Calculated properties

Within PBEsol, Mo4Cu3Pt (space group Fmm2, no. 42) is found to have a conventional cell volume of 441.5 Å³ and a number of atoms in the cell of 32.
Within HSE06, Mg3Hf4Zr2 (space group P-1, no. 2) is found to have a conventional cell volume (Z = 1) of 207.6 Å³ and a volume per atom of 23.06 Å³.
BaMo6S8 (space group R-3, no. 148) was studied in PBEsol, where its conventional cell volume (hexagonal axes, 45 atoms) equals 846.0 Å³ and its volume per atom equals 18.80 Å³.
Within r2SCAN+D3(BJ), 2H-WSSe (space group P63mc, no. 186) is found to have a conventional cell volume of 115.0 Å³ and a number of formula units Z of 2.
Hf3Rh2CuGaAl2 (space group Amm2, no. 38) was studied in PBEsol, where its conventional cell volume equals 292.3 Å³ and its number of formula units Z equals 2.
Within r²SCAN, OsBe (space group Pm-3m) is found to have a conventional cell volume of 21.64 Å³, a number of formula units Z of 1 and a volume per atom of 10.82 Å³.
Within PBE, CoCuSnBi (space group P3m1, no. 156) is found to have a conventional cell volume (4 atoms) of 77.29 Å³.
Within r²SCAN, Ag3InSn2 (space group Cmcm, no. 63) is found to have a conventional cell volume of 539.5 Å³ and a number of formula units Z of 4.